Computed values

| compound | space group | theory | result |
|---|---|---|---|
| Al3PtRu2 | No. 65 | PET-OMat-S (machine-learned potential) | volume of the unit cell (12 atoms) 165.2 Å³ |
| Br4CsISn2 | No. 140 | r2SCAN+rVV10 | volume of the unit cell 1167 Å³; number of formula units Z 4; volume per atom 36.48 Å³ |
| BeHgTe4Zn2 | No. 5 | PET-OMat-S+D3(BJ) (machine-learned potential) | volume of the unit cell 897.3 Å³; number of atoms in the cell 32 |
| HfN4Zr5 | No. 12 | DFT-r2SCAN | volume of the unit cell 289.4 Å³; number of formula units Z 2; volume per atom 14.47 Å³ |